Computed values

CoNi4Zn2Si8 in I4/mmm by DFT (PBEsol) → magnetic moment per atom 0.00 μB/atom
Mg14FeZn in Amm2 by r2SCAN meta-GGA → magnetic moment per atom 0.00 μB/atom
C8H10MnN12 in P-1 by r²SCAN+rVV10 → magnetic moment per atom 0.16 μB/atom
RuTlF6 in R-3m, (11-20) surface, 3.9 Å film by DFT (PBEsol) → magnetic moment per atom 0.38 μB/atom